DFT results

crystal  space group  theory  computed VBM–CBM gap [eV]
GaAl₂AsN₄  I4̄2m  LDA  0.00